Computed values

With dielectric-dependent PBE0, we obtain for a-Ti$_{0.6}$Be$_{0.4}$O$_{1.6}$ on top of GaN (remark: a learned potential made the glass) a computed E$_g$,ins of 5.052 eV.

Calculations on a-Ga$_{0.6}$La$_{0.4}$O$_{1.5}$ on top of 4H-SiC with dielectric-dependent PBE0 (remark: a learned potential made the glass) yield a computed E$_g$,ins of 5.196 eV.

Calculations on a-Y$_2$O$_3$ on top of Ga$_2$AsP with dielectric-dependent PBE0 (remark: a learned potential made the glass; this method failed its lab check) yield a computed E$_g$,ins of 5.464 eV.